With r2SCAN, we obtain for MgTi$_{2}$O$_{2}$(PO$_{4}$)$_{2}$ [P2$_{1}$/c] an electron density-of-states effective mass of 5.7 mₑ, an effective density of states at the conduction band edge at 300 K of 3.4e+20 per cm³, an energy of the next conduction band above the lowest one of 0.00 eV, a hole effective mass of 3.6 mₑ, an effective hole mass for density of states calculations of 6.1 mₑ and an effective valence band density of states (300 K) of 3.8e+20 per cm³.
Calculations on BiSc2RuO8 [Cmmm] with r2SCAN yield an electron density-of-states effective mass of 8.8 mₑ, an effective density of states at the conduction band edge at 300 K of 6.6e+20 per cm³, an energy difference from the first conduction band to the next with the same spin of 0.38 eV, a hole effective mass of 14 mₑ, an effective hole mass for density of states calculations of 14 mₑ and an effective valence band density of states (300 K) of 1.4e+21 per cm³.
Calculations on Cs2UBr6Cl [No. 148] with r2SCAN+U yield an electron density-of-states effective mass of 6.5 mₑ, an effective density of states at the conduction band edge at 300 K of 4.1e+20 per cm³, an energy difference from the first conduction band to the next with the same spin of 0.00 eV, an energy distance to the bottom of the conduction band of opposite spin of 0.73 eV, a hole effective mass of 13 mₑ and an effective hole mass for density of states calculations of 8.5 mₑ.
With r2SCAN, we obtain for RbYbZrF7 [Cmcm] an electron density-of-states effective mass of 10 mₑ, an effective density of states at the conduction band edge at 300 K of 8.1e+20 per cm³, an energy of the next conduction band above the lowest one of 0.00 eV and a VB1–VB2 splitting of 0.00 eV.
Calculations on RbTl2UCl6 [No. 146] with r2SCAN+U yield an electron density-of-states effective mass of 2.6 mₑ, an effective density of states at the conduction band edge at 300 K of 1.1e+20 per cm³, an energy difference from the first conduction band to the next with the same spin of 0.14 eV, an energy distance to the bottom of the conduction band of opposite spin of 0.04 eV, an effective hole mass for density of states calculations of 23 mₑ and an effective valence band density of states (300 K) of 2.8e+21 per cm³.
With r2SCAN, we obtain for BaCa$_{3}$Si$_{10}$O$_{6}$N$_{12}$ [P1] an electron density-of-states effective mass of 1.1 mₑ, an effective density of states at the conduction band edge at 300 K of 2.8e+19 per cm³, an energy of the next conduction band above the lowest one of 1.12 eV, a hole effective mass of 2.2 mₑ, an effective hole mass for density of states calculations of 3.3 mₑ and an effective valence band density of states (300 K) of 1.5e+20 per cm³.
Calculations on GdCuW2O8 [P-1] with r2SCAN yield an electron density-of-states effective mass of 5.5 mₑ, an effective density of states at the conduction band edge at 300 K of 3.2e+20 per cm³, an energy difference from the first conduction band to the next with the same spin of 0.26 eV, an energy distance to the bottom of the conduction band of opposite spin of 0.01 eV, a hole effective mass of 15 mₑ and an effective hole mass for density of states calculations of 13 mₑ.
With r2SCAN+U, we obtain for LiCuMn$_{2}$O$_{6}$ [Cm] an electron density-of-states effective mass of 4.9 mₑ, an effective density of states at the conduction band edge at 300 K of 2.7e+20 per cm³, an energy difference from the first conduction band to the next with the same spin of 0.02 eV, a hole effective mass of 5.2 mₑ, an effective hole mass for density of states calculations of 8.1 mₑ and an effective valence band density of states (300 K) of 5.8e+20 per cm³.